Compound & Symmetry & Case & Theory & Remark & Result & measured \\
\hline
tetragonal RuMgLaRaO6 & No. 82 & - & DFT-r2SCAN & - & magnitude of the Ru spin magnetic moment with spin-orbit coupling 1.52 μ_B & - \\
CsNdS2 & R-3m & - & r²SCAN and r²SCAN+rVV10 & - & static dielectric constant ε0 12.4 & - \\
orthorhombic W2HfTiN4 & No. 25 & - & DFT-PBEsol & - & lowest optical phonon frequency at Γ (imaginary shown as negative) 105.0 cm⁻¹ & - \\
F-43m InAs(100) on P-4m2 AlInAs2(001) [zincblende (100)], fit 4 & - & - & r²SCAN+rVV10 & - & minimum distance across the interface 2.47 Å & - \\
CaLa2Ru & P21/m & - & DFT-r2SCAN & - & formation energy relative to the convex hull 39 meV/atom; cohesion energy 4.26 eV per atom; mass density 5.08 g/cm³ & - \\
orthorhombic Al5Ag2Sr & No. 71 & - & DFT-r2SCAN & - & Eliashberg coupling constant λ 0.34; partial λ of the lowest three phonon branches relative to λ_tot 25 %; Tc 0.00 K; anisotropic Tc 0.00 K; phonon-enhanced Sommerfeld coefficient 6.4 mJ/(K² mol of formula units); N(EF) for both spins 0.25 per eV per atom & - \\
orthorhombic Al4Ag4Sr3 & No. 71 & neutral Sr-site vacancy, Sr-rich & DFT-r2SCAN & - & energy of formation 2.52 eV & - \\
monoclinic Bi2PbTe4 & No. 15 & - & DFT-HSE06 & - & calculated energy band gap 1.40 eV & Bi2PbTe4 (phase not stated): band gap = 0.2 eV (approximate) \\
monoclinic gallia & - & Fe-H pair (Fe_{Ga}–H_{i}) & DFT-HSE06 & shallow levels aren't counted & q_max (most positive stable charge) 2 e; lowest stable charge state 0 e & - \\
Ta2V2WFe & P4mm & - & LDA (VWN) & - & calculated energy band gap 0.00 eV & - \\
In2Te2Se & I41md & - & r²SCAN + SOC & - & number density of carriers of each sign without doping at 900 K 1.6e+16 per cm³ & - \\
orthorhombic VNbSi & No. 62 & - & DFT-r2SCAN & - & Nb 4d PDOS at EF (states/eV/Nb atom) 0.48; V 3d PDOS at EF (states/eV/V atom) 0.56; Si 3p PDOS at EF (states/eV/Si atom) 0.050 & - \\
monoclinic Co3FeCa2Si2P2 & No. 5 & - & DFT-r2SCAN & - & density of states within about 0.2 eV of the Fermi energy 0.415 states/eV per atom & - \\
hexagonal ordered Mg2.5Zn0.5In & No. 194 & - & DFT-r2SCAN & - & density of states at the Fermi energy 0.28 per eV per atom & - \\
orthorhombic CuY2Se (100) surface & No. 63 & 7.7 Å thick film & DFT-HSE06 & - & density of states within about 0.2 eV of the Fermi energy 0.638 states/eV per atom & - \\
cubic GaTl5Cl8 & No. 216 & - & DFT-HSE06 & - & calculated Eg (direct) 4.33 eV; calculated band gap in the presence of spin-orbit coupling 4.08 eV; calculated spin-orbit-corrected direct band-gap energy 4.19 eV & - \\
triclinic InAuTe2 & No. 1 & - & DFT-r2SCAN & - & volume 32.6 A^3/atom & - \\
hexagonal Cd3SSeTe (10-10) surface & No. 186 & 3.8 Å thick film & DFT-HSE06 & - & calculated minimum direct energy gap 2.260 eV & - \\
monoclinic IrEu2LiO6 & No. 14 & - & DFT-r2SCAN & - & interband imaginary permittivity ε″ at 3 eV 3.1; interband imaginary permittivity ε″ at 5 eV 1.3 & - \\
tetragonal BiCa2H & No. 129 & - & DFT-r2SCAN & - & magnitude of CQ(H) 0.0009 MHz; maximum hydrogen nuclear quadrupole resonance (NQR) frequency 0.0006 MHz & - \\
Ga2AlAsSb2 & P2 & Sn substituting for Sb (site 3 of 3), 1 in 8 & DFT (LDA) & doubtful: it includes the strain energy of another functional's geometry & substitution energy E_sub 0.62 eV & - \\
tetragonal Ni4CoMn3 & No. 139 & - & SevenNet-0 (machine-learned potential) & doubtful: it relaxed to a cell whose proportions differ from the given one's by over 8% & G_Hill 36.10 GPa; Young's modulus (Voigt–Reuss–Hill average) 98.60 GPa; elastic constant C11 159.4 GPa; elastic constant C12 76.60 GPa; elastic constant C13 131.3 GPa; elastic constant C33 183.7 GPa & - \\
monoclinic TlSeS (021) surface & No. 5 & - & r²SCAN+rVV10 & - & specific surface energy 0.30 J/m² & - \\
Fm-3m Au(110) on Pnma Bi2S3(100) & - & - & r²SCAN+rVV10 & this method failed a lab check: work of separation & ideal work of separation 0.78 J/m² & - \\